Calculated properties

Formula & Space group & Functional & Result \\
\hline
PbLaAl2O6 & R32 & PET-OMat-S (machine-learned potential) & cell volume (hexagonal axes, Z = 3) 334.6 Å³ \\
Hf4N3 & I4/mmm & GGA-PBEsol & volume of the unit cell (14 atoms) 181.8 Å³ \\